| Compound | Symmetry | Functional | Remark | Result |
|---|---|---|---|---|
| anatase (O2Ti) | - | hybrid DFT (HSE06) | - | unit cell volume 135.9 Å³; number of atoms in the cell 12 |
| AgS2Sc | No. 156 | DFT (r2SCAN) | - | unit cell volume (Z = 1) 83.59 Å³; volume per atom 20.90 Å³ |
| Nb4P5Ta | No. 166 | PET-OMAD-S (machine-learned potential) | - | unit cell volume (hexagonal axes) 481.2 Å³; number of formula units Z 3 |
| BiBr6InRb2 | No. 146 | PET-OMat-S (machine-learned potential) | - | unit cell volume (hexagonal axes, Z = 3) 1262 Å³ |
| Li4S4Zr | No. 121 | WC | - | unit cell volume (Z = 2) 392.9 Å³; volume per atom 21.83 Å³ |
| Au5Mn | No. 12 | DFT (r2SCAN) | - | unit cell volume 206.8 Å³; number of formula units Z 2; volume per atom 17.23 Å³ |
| Mg3Nd | Fm-3m | SevenNet-0 (machine-learned potential) | - | unit cell volume (Z = 4) 407.5 Å³ |
| ordered WS1.5Se0.5 | No. 8 | PBE+D3(BJ) | - | unit cell volume 431.9 Å³; number of atoms in the cell 24 |
| AsAuSr2 | No. 225 | DFT (r2SCAN) | - | unit cell volume 440.6 Å³; number of atoms in the cell 16 |
| FeRh3 | P63/mmc | DFT (r2SCAN) | - | unit cell volume (Z = 2) 107.7 Å³ |
| As3Mn4 | No. 12 | DFT (r2SCAN) | not the ground state; doubtful | unit cell volume 478.3 Å³; number of atoms in the cell 28 |
| CsAlGeO4 | I-4 | DFT (PBE) | - | unit cell volume 262.8 Å³; number of atoms in the cell 14 |
| Ga2Al2N3P | Cm | DFT (r2SCAN) | - | unit cell volume (16 atoms) 207.8 Å³; volume per atom 12.98 Å³ |
| HfN3Ti2 | No. 139 | SevenNet-0 (machine-learned potential) | - | unit cell volume (12 atoms) 125.3 Å³ |
| CaF4Pb | No. 123 | DFT (LDA) | - | unit cell volume (6 atoms) 85.92 Å³ |
| ordered CdSe0.8Te0.2 | No. 160 | Stillinger-Weber (force field) | - | unit cell volume (hexagonal axes) 865.8 Å³; number of atoms in the cell 30 |